DFT results

According to r2SCAN meta-GGA, Ru2Li6O7 in P-1 has a formation energy per atom of -1.8 eV per atom.
According to r2SCAN meta-GGA, the (0001) facet of BC3N in R3m (remark: may be polar) has an E_surf of 5.3 J m-2.
According to r2SCAN meta-GGA, Ga2PdAgTi2 in P-6m2 has a mass density of 7.938 g/cc, a ⟨dNN⟩ of 2.603 Å, a lattice parameter a of 4.416 Å, a c lattice constant of 5.568 Å and an average distance from the Ag site to its 11 nearest neighbors of 2.796 Å.
According to r²SCAN + spin-orbit coupling, CB electrons in PaRbF6 in Cmme (remark: The electrons are so heavy that they may hop rather than move in bands, which the calculation assumes) has a highest power factor normalised by the relaxation time at 300 K of 7.9 ×10¹⁰ W/(m K² s), a highest power factor normalised by the relaxation time at 600 K of 7.4 ×10¹⁰ W/(m K² s) and a highest power factor normalised by the relaxation time at 900 K of 6.1 ×10¹⁰ W/(m K² s).
At the r²SCAN with HSE06 band edges level, the Va_Mg defect in ordered Mg0.75Zn0.25O in P-43m shows a ZPL position for electron capture by a center of charge -1 of 1.36 eV, a relaxation energy E_rel (electron capture, initial charge -1) of 0.87 eV, a mean phonon energy ħω for electron capture at q = -1 of 61 meV, a lower limit of the Huang-Rhys parameter for electron capture at q = -1 of 14.4 and a classical NMP barrier (e⁻ capture, initial charge state -1) of 0.07 eV.
According to r2SCAN meta-GGA, Zn3PtCa2Ge4 in P-4m2 has a Ca-site Vzz of 0.41 ×10²¹ V/m², an electric field gradient asymmetry η at the calcium nucleus of 0.78, an absolute value of the nuclear quadrupole coupling constant of calcium of 0.404 MHz and a highest Ca NQR frequency of 0.081 MHz.
According to r²SCANh, AuGa19Sn5O40 in Cm has a calculated bandgap energy of 2.2 eV.
According to r²SCAN+rVV10, NpPr3Rb4S8 in R-3m (remark: 4f levels left out) has a formation energy relative to the convex hull of 0.0 meV/atom, a mass density of 4.45 g/cc, a net moment of the non-4f electrons of 4 μB per formula unit and a formation energy with SOC of -2.049 eV per atom.
As measured, SiC (hexagonal, P63mc) has a mean surface energy of 3 J/m². According to r2SCAN meta-GGA, the (10-10) facet of 6H-SiC in P6_3mc (terminated by a half-occupied layer of SiC over SiC) has an E_surf of 3.6 J m-2.
At the r2SCAN meta-GGA level, Os5AlSi4 in P4/mmm shows a mass density of 14.16 g/cc, an energy above the lowest-energy combination of other phases of 5 meV/atom, an energy of cohesion of 6.69 eV per atom and a total density of states (TDOS) at EF of 0.27 per eV per atom.
At the r2SCAN meta-GGA level, the Ti_Sc defect (next to 2 Hf, 9 Sc and 1 Zr) in ZrHf2Sc8 in P-1 (1 out of 24) shows a substitution energy E_sub of 0.3 eV.
According to r2SCAN meta-GGA, Sc4N2Se3 in C2/m has a Sc RMS displacement per axis at 0 K of 0.044 Å, a N RMS displacement per axis at 0 K of 0.055 Å and a Se RMS displacement per axis at 0 K of 0.043 Å.
At the SevenNet-0 (machine-learned potential) level, AlRuTa in P-62m shows a Voigt–Reuss–Hill shear modulus of 33.95 GPa, an isotropic Young's modulus in the Voigt–Reuss–Hill (VRH) scheme of 95.98 GPa, a stiffness matrix element C11 of 239.5 GPa, a stiffness matrix element C12 of 181.8 GPa, a stiffness matrix element C13 of 153.8 GPa and a stiffness matrix element C33 of 218.4 GPa.
According to r2SCAN meta-GGA, the (331) facet of HgAuPd2 in Fm-3m has an E_surf of 1.2 J m-2.
According to r2SCAN meta-GGA, SnK4O4 in P-1 has a calculated bandgap energy of 3.0 eV.
At the r2SCAN meta-GGA level, InZnMg14 in P4/mmm shows an incompressibility of 42 GPa.
At the r2SCAN meta-GGA level, PdMgSm in P-62m shows a shortest Mg–Pd distance of 2.71 Å and a shortest Sm–Pd distance of 3.04 Å.
At the r²SCAN+rVV10 with HSE06 band edges level, the Va_Se defect in ordered W0.5Mo0.5Se2 in P-6m2 (2g site at (0, 0, 0.37), under growth conditions most favorable to the defect) shows a defect formation energy at the valence band maximum (q = 0) of 2.16 eV, a defect formation energy at the valence band maximum (q = -1) of 3.09 eV and a defect formation energy at the valence band maximum (q = -2) of 4.78 eV.
At the r²SCAN+rVV10 level, the 121Sb Mössbauer spectrum of La8SbAs3Te4 in R-3m shows a Sb isomer shift relative to InSb of 1.17 mm/s, a Sb quadrupole coupling constant of -0.72 mm/s, a Sb-site Vzz of 1.65 ×10²¹ V/m² and an electric field gradient asymmetry η at the antimony nucleus of 0.00.
At the r²SCAN+rVV10 level, R-3m GeSb2Te4(0001) on P42/mnm GeO2(100) shows a work per unit area to separate the interface into two free surfaces of 0.249 J m-2, a minimum interfacial distance of 3.15 Å and an interface dipole (ID) of -0.872 eV.
According to r²SCAN with HSE06 band edges, the Va_O defect in BiLuO3 in C2/c (8f lattice site located at 0.15, 0.04, 0.83) (remark: further charges may be stable) has a free-to-bound emission linewidth at 300 K (hole capture in charge state 0) of 0.57 eV.
At the HSE06 hybrid DFT level, Ru substituting for Cd in chalcopyrite CdGeAs2 in I-42d (1 in 10) shows a substitution energy E_sub of 1.7 eV.
According to r²SCAN + spin-orbit coupling, Pt3Sb in I4/mmm (remark: The undoped crystal's own electrons and holes change the coefficient by 10 μV/K or more up to 10²¹ per cm³ at 300 K, up to 10²¹ at 600 K and up to 10²¹ at 900 K, and the second set's often at heavier doping and lower temperature too. Those values, of which some even have their sign reversed, hang on the overlap, and on giving electrons and holes the same relaxation time. HSE06 gives these bands no gap) has an undoped electrical conductivity over relaxation time along the a axis at 300 K of 76 ×10¹⁸ per Ω m s, an undoped electrical conductivity over relaxation time along the a axis at 600 K of 77 ×10¹⁸ per Ω m s, an undoped electrical conductivity over relaxation time along the a axis at 900 K of 80 ×10¹⁸ per Ω m s, an intrinsic c-axis conductivity normalised by the relaxation time τ at 300 K of 18 ×10¹⁸ per Ω m s, an intrinsic c-axis conductivity normalised by the relaxation time τ at 600 K of 17 ×10¹⁸ per Ω m s and an intrinsic c-axis conductivity normalised by the relaxation time τ at 900 K of 16 ×10¹⁸ per Ω m s.
According to r²SCAN with HSE06 band edges, the S_O defect in Y3ONS2 in C2/m has a (+2/+1) CTL above the VBM of 0.21 eV, a (+2/+1) CTL below the CBM of 3.02 eV, a (+1/0) CTL above the VBM of 0.64 eV and a (+1/0) CTL below the CBM of 2.60 eV.
According to r2SCAN meta-GGA, Zn2Pd4Ca3 in C2/m has an imaginary part of the interband dielectric function at 3 eV of 6.7 and an imaginary part of the interband dielectric function at 5 eV of 4.2.
At the r2SCAN meta-GGA level, Ga4Au4La in P4_2/nmc shows an imaginary part of the interband dielectric function at 3 eV of 14 and an imaginary part of the interband dielectric function at 5 eV of 5.1.
At the r2SCAN meta-GGA level, Sr4BiO13P3 in P2_1/m (remark: has imaginary modes; without LO-TO splitting) shows a highest phonon wavenumber at q = 0 (without LO–TO splitting) of 1121 1/cm.
According to r²SCAN+rVV10, Sn5Sb4Te in Immm has a mean net atomic charge of Sn from Bader analysis of 0.42 e, a mean net atomic charge of Sb from Bader analysis of -0.38 e and a mean net atomic charge of Te from Bader analysis of -0.58 e.
According to r2SCAN meta-GGA, TiTaInC in P-3m1 has a ρλ figure of merit along the worst transport axis of 131 ×10⁻¹⁶ Ω m².
According to r2SCAN meta-GGA, Ni3Te2 in P2_1/m has an incompressibility of 78 GPa.
At the r2SCAN meta-GGA level, diffusion of interstitial Ga in hexagonal La2O3 (charge state +3) (remark: The lowest form's or the saddle's largest moves, in the smaller cell and then in HSE06, add up to over 0.8 Å, so HSE06's value is less sure) shows a migration energy barrier Em parallel to the (0 0 1) plane of 0.87 eV and a 3D migration energy Em (upper bound) of 2.49 eV.
According to r2SCAN meta-GGA, the neutral Va_Mn defect in MnB4 in Pnnm (Mn-rich regime) has a defect formation energy without geometry optimisation of 4.06 eV and a net magnetic moment change Δμ of 3.1 μ_B.